Calculated properties

In2CS (space group I-42d) by LDA => conventional cell volume 315.5 Å³, number of atoms in the cell 16, volume per atom 19.72 Å³
TiNbSi2 (space group R-3m) by PET-MAD-S 1.6 (machine-learned potential) => unit cell volume (hexagonal axes) 197.3 Å³, number of atoms in the cell 12
Zn5S3SeTe (space group C222) by Stillinger-Weber (force field) => cell volume 884.8 Å³, number of formula units Z 4
TiMoN2 (space group P-3m1) by MACE-MPA-0 (machine-learned potential) => unit cell volume 39.65 Å³, number of formula units Z 1, volume per atom 9.914 Å³
lead(II) bromide (space group Fm-3m) by r²SCAN => cell volume (Z = 4) 400.2 Å³
PtSbSe (space group Pmn2_1) by MACE-MPA-0 (machine-learned potential) => cell volume (Z = 2) 135.3 Å³
A15 trimolybdenum silicide (space group Pm-3n) by B3LYP => cell volume V (8 atoms) 118.6 Å³, volume per atom 14.82 Å³
Mg7Ga (space group P-6m2) by PBEsol => unit cell volume 170.9 Å³, number of atoms in the cell 8
Ag2SI4 (space group I4/m) by MACE-MPA-0 (machine-learned potential) (remark: doubtful: it relaxed to a cell whose proportions differ from the given one's by over 8%) => volume of the unit cell 539.4 Å³, number of atoms in the cell 14
barium pernitride (space group I4/mmm) by PBEsol => volume of the conventional unit cell (6 atoms) 106.4 Å³
As2SeS2 (space group P2_1/c) by r2SCAN+rVV10 => cell volume V (20 atoms) 490.8 Å³
CaAlB3O7 (space group Pc) by r²SCAN => cell volume 217.2 Å³, number of atoms in the cell 24
CrTiVO6 (space group P4_2nm) by r2SCAN+U => unit cell volume 180.0 Å³, number of atoms in the cell 18
Mn2CoZn (space group P4mm) by PET-OMat-S (machine-learned potential) => cell volume V 49.05 Å³, number of formula units Z 1
Zr6Ti4ZnAg (space group I4/mmm) by r²SCAN => volume of the unit cell 480.3 Å³, number of formula units Z 2, volume per atom 20.01 Å³
La2Ga2TeSe3 (space group Pm) by r²SCAN => unit cell volume 208.6 Å³, number of formula units Z 1
Li2PbIn (space group Fm-3m) by PBE => unit cell volume 338.5 Å³, number of formula units Z 4
Sn3TeSe5 (space group P3m1) by BEEF-vdW => volume of the unit cell (9 atoms) 274.9 Å³, volume per atom 30.54 Å³
W2GeSi3 (space group Amm2) by PBE => unit cell volume 169.6 Å³, number of formula units Z 2, volume per atom 14.13 Å³
Os4Si3Ge (space group R3) by MS-PBEl => unit-cell volume (hexagonal axes, 24 atoms) 327.2 Å³
Li2AlGaSSe3 (space group P1) by PBEsol => unit-cell volume 176.8 Å³, number of formula units Z 1
Rb4Ge(P2Se6)2 (space group Pca2_1) by optB86b-vdW => unit cell volume 2485 Å³, number of atoms in the cell 84, volume per atom 29.58 Å³
Rb2CdPH (space group P2_1/m) by r2SCAN+rVV10 => unit-cell volume 285.6 Å³, number of formula units Z 2, volume per atom 28.56 Å³
Zr6MoZn5 (space group Cmmm) by r²SCAN => unit cell volume 443.0 Å³, number of formula units Z 2
ordered Cd0.25Hg0.75S (space group P-43m) by r²SCAN => volume of the unit cell 207.9 Å³, number of atoms in the cell 8
Cs3Nb2Cl9 (space group P6_3/mmc) by r2SCAN+rVV10 => unit cell volume (28 atoms) 809.5 Å³
La3RuGa (space group Fmmm) by PBEsol => conventional cell volume (Z = 8) 1013 Å³, volume per atom 25.32 Å³
Co3Au3Sn2 (space group R-3m) by PBEsol => volume of the unit cell (hexagonal axes, Z = 3) 393.1 Å³
Ba3Br4Cl4 (space group C2/m) by r2SCAN+rVV10 => cell volume V (22 atoms) 721.8 Å³
Nb2Pd (space group I4/mcm) by MACE-MPA-0 (machine-learned potential) => cell volume (Z = 4) 210.7 Å³
Hg2AsBr (space group R3m) by PBE+D3(BJ) => unit cell volume (hexagonal axes) 383.6 Å³, number of formula units Z 3
Ta3Pd (space group Cmmm) by PBEsol => unit cell volume 134.1 Å³, number of atoms in the cell 8, volume per atom 16.76 Å³